DFT results

Compound	Space group	Theory	Remark	Result
triclinic FeO₈RbSi₃	P-1	r²SCAN+U shifted to the HSE06 gap	-	refractive index at 589 nm (at 10° from b) 1.58; refractive index at 589 nm (at 35° from a) 1.59; refractive index at 589 nm (at 51° from c) 1.60
monoclinic As₁₂Eu₁₁Zn₆	C2/m	r²SCAN+rVV10	-	net moment 2.6 μB/atom
a-Si₀.₆La₀.₄O₁.₈–Ge interface	-	r²SCAN with hybrid band edges	a learned potential made the glass; this method failed its lab check	electron barrier 3.525 eV; hole barrier 3.211 eV
triclinic Au₂CmBr₅	P-1	r²SCAN+rVV10	the magnetic order is undecided	largest atomic moment 6.77 μB; magnetisation 0.35 T